DFT results

## Y₂Ag₃Cd₃ (space group R3m, No. 160)
DFT (r2SCAN) results
colour CIELAB (L*): 74
colour CIELAB (a*): 12
colour CIELAB (b*): 6
colour CIELAB (C*): 13

## Y₃Ag₃TiS₈ (space group R-3m, No. 166)
DFT (r2SCAN) results
band centre from the valence band top (filled shells, S 3p): -2.73 eV

## Rb3Pr3P4S16 (space group P-1), F on S's site, site 2i at 0.27 0.08 0.7, in the growth that favours it most
r²SCAN+rVV10 with HSE06 band edges results
formation energy with Fermi level at valence band top (charge +1): -0.21 eV
formation energy with Fermi level at valence band top (charge 0): 1.71 eV
formation energy with Fermi level at valence band top (charge -1): 3.08 eV

## rock-salt SrSe
r²SCAN+rVV10 results
mean Bader charge (Sr): 1.51 e
mean Bader charge (Se): -1.51 e

## Na₂AgNbSe₄ (space group I-42m, No. 121)
r²SCAN shifted to the HSE06 gap results
refractive index at long wavelengths: 2.71
electronic permittivity: 7.33
refractive index at 589 nm: 3.44
birefringence at long wavelengths: 0.136
birefringence at 589 nm: 0.231
onset of direct absorption at 1 per μm: 1.91 eV

## FeAl3 (space group P42/mnm)
DFT (r2SCAN) results
mean phonon frequency (Fe): 274 cm-1
mean phonon frequency (Al): 280 cm-1

## C-type Sc₂O₃, vacancy–fluorine defect pair (VSc–FO)
DFT (r2SCAN) results
lowest energy found relative to the nearest pair (charge -2, 3.87 Å apart): 0.71 eV
lowest energy found relative to the nearest pair (charge -2, 4.0 Å apart): 0.57 eV
lowest energy found relative to the nearest pair (charge -2, 4.41 Å apart): 0.58 eV

## Cd₃Zn₂SeTe₄ (space group R3m, No. 160), neutral tellurium vacancy defect (VTe) (site 3 of 4), supercell size: 40 atoms, reference: pure elements
vdW-DF3-opt2 results
remark: doubtful: it includes the strain energy of another functional's geometry
formation energy: 2.65 eV